Computed values

Task: estimate the r²SCAN result for Sr₄ZnIn₃ in P4/mmm.
Answer: average atomic basin volume of strontium from Bader analysis 22.0 Å³, average atomic basin volume of zinc from Bader analysis 38.2 Å³ and average atomic basin volume of indium from Bader analysis 44.6 Å³

Task: estimate the r²SCAN result for Rb₂PaW₃O₁₂ in R3̄m.
Answer: zz component of the Rb electric-field-gradient tensor in its principal axis system -0.60 ×10²¹ V/m², electric field gradient asymmetry η at the rubidium nucleus 0.00, Rb quadrupolar coupling constant C_Q (absolute value) 1.94 MHz, position of the highest-frequency peak in the rubidium NQR spectrum 0.972 MHz, zz component of the W electric-field-gradient tensor in its principal axis system 9.75 ×10²¹ V/m² and electric field gradient asymmetry η at the tungsten nucleus 0.96

Task: estimate the r²SCAN result for Ca5Pd2Ge in I4/mcm.
Answer: Ca-3d N(E_F) per eV per Ca atom 0.38, Pd-4d N(E_F) per eV per Pd atom 0.085, Ge-4s N(E_F) per eV per Ge atom 0.027 and Ge-4p N(E_F) per eV per Ge atom 0.52

Q: What does r²SCAN give for Na₂MgCdF₆ in P2₁/c?
A: The average atomic basin volume of sodium from Bader analysis is 8.3 Å³, the average atomic basin volume of magnesium from Bader analysis is 4.4 Å³, the average atomic basin volume of cadmium from Bader analysis is 14.1 Å³ and the average atomic basin volume of fluorine from Bader analysis is 14.9 Å³.